Simulation summary

According to r2SCAN, rhombohedral Ca3La4O9 in R32, #155 has a ΔH_f of -3.32 eV/atom. According to r2SCAN, trigonal LaIrCoO6 in P312, #149 has a ΔH_f of -1.78 eV/atom. According to r2SCAN, monoclinic La2PdPt in P2_1/m, #11 has a ΔH_f of -1.07 eV/atom. According to OFR2, TiCu2 in P4/nmm has a ΔH_f of -0.07 eV/atom. At the r2SCAN+rVV10 level, rhombohedral Ba2AgAl in R3m, #160 shows a ΔH_f of -0.19 eV/atom. At the optB86b-vdW level, rhombohedral Nb3Mo3AlSn in R3, #146 shows a ΔH_f of -0.17 eV/atom. At the r2SCAN+rVV10 level, hexagonal ordered W0.25Mo0.75S2 in P-6m2, #187 shows a ΔH_f of -0.97 eV/atom. At the r2SCAN-L level, monoclinic SnGeSi7C3 in Cm, #8 (remark: doubtful: it includes the strain energy of another functional's geometry) shows a ΔH_f of 0.39 eV/atom.